formula & space group & case & functional & result & experiment \\
\hline
pyrite-type PdAs$_{2}$ & - & - & HSE06+SOC & undoped Seebeck coefficient α at 300 K (scattering rate ∝ DOS) 14 uV/K; undoped Seebeck coefficient α at 600 K (scattering rate ∝ DOS) 10 uV/K; undoped Seebeck coefficient α at 900 K (scattering rate ∝ DOS) 4 uV/K & - \\
YBaSi$_{4}$N$_{7}$ & P6$_{3}$mc & at 300 kelvin & r²SCAN & κ$_{L}$ 11 W m⁻¹ K⁻¹; isotopically pure lattice thermal conductivity 11 W m⁻¹ K⁻¹; lattice thermal conductivity at a grain size of 100 nm 5.3 W m⁻¹ K⁻¹; lattice contribution to the thermal diffusivity 4.9 mm²/s; heat capacity at constant volume (C$_{v}$) 2.17 MJ/(m³ K); heat-capacity-weighted anharmonic phonon linewidth as a percentage of frequency 0.73 & - \\
tetragonal InTe & I4/mcm & - & r2SCAN+rVV10 & enthalpy of formation -0.37 eV/atom & formation enthalpy = -17.2 kcal/mol (298 K) \\
Y2Co2Sn & Cmmm & - & r²SCAN & maximum spin moment within an atomic sphere 1.62 μ_B & - \\